First-principles data

Sc₈C₃OSe₃ in R3̄m, #166 / DFT-r2SCAN / hull distance 50 meV/atom / cohesive energy (E_coh) 5.88 eV per atom / electronic density of states at the Fermi level N(EF) 0.38 per eV per atom / Sommerfeld constant without mass enhancement 13.7 mJ/(mol K²) / ρ 4.33 g/cc
V₂MnOs in P4/mmm, #123 / PBEsol+DMFT / Sommerfeld parameter γ 11.428 mJ/(mol K²)
Sc₃Rh₄Ge in P4/mmm, #123 / DFT-r2SCAN / hull distance 39 meV/atom / cohesive energy (E_coh) 5.68 eV per atom / electronic density of states at the Fermi level N(EF) 0.43 per eV per atom / Sommerfeld constant without mass enhancement 8.08 mJ/(mol K²) / ρ 8.20 g/cc
AuCr₂Se₄ in Fd3̄m, #227 / DFT-r2SCAN / hull distance 25 meV/atom / cohesive energy (E_coh) 3.54 eV per atom / electronic density of states at the Fermi level N(EF) 0.38 per eV per atom / Sommerfeld constant without mass enhancement 6.23 mJ/(mol K²) / ρ 6.82 g/cc / SOC-corrected formation energy -0.607 eV per atom
SnSe₂ in Fd3̄m, #227 / r2SCAN+rVV10 / lattice vibrational entropy at 50 K 15.3 J/(mol K) / lattice vibrational entropy at 100 K 43.8 J/(mol K) / lattice vibrational entropy at 200 K 87.0 J/(mol K) / lattice vibrational entropy at 298 K 114.9 J/(mol K) / lattice vibrational entropy at 600 K 166.2 J/(mol K) / lattice vibrational entropy at 1000 K 204.0 J/(mol K); vs expt.: SnSe2 (P-3m1): standard entropy 118 J/(mol K) (298 K)
Zr₃Fe₃GaGe₂ in P6̄2m, #189 / DFT-r2SCAN / hull distance 51 meV/atom / cohesive energy (E_coh) 5.16 eV per atom / electronic density of states at the Fermi level N(EF) 0.70 per eV per atom / Sommerfeld constant without mass enhancement 14.85 mJ/(mol K²) / ρ 7.40 g/cc
CuMnIn₂Te₄ in I4̄2m, #121 / r2SCAN+rVV10 / Cv(50 K) 103.2 J/(mol K) / Cv(100 K) 160.0 J/(mol K) / Cv(200 K) 188.0 J/(mol K) / Cv(298 K) 194.4 J/(mol K) / Cv(600 K) 198.4 J/(mol K) / Cv(1000 K) 199.2 J/(mol K)
Ce₂NbReN₆ in P2₁/c, #14 / DFT-r2SCAN / hull distance 31 meV/atom / cohesive energy (E_coh) 6.24 eV per atom / electronic density of states at the Fermi level N(EF) 0.53 per eV per atom / Sommerfeld constant without mass enhancement 12.5 mJ/(mol K²) / ρ 8.72 g/cc / SOC-corrected formation energy -1.177 eV per atom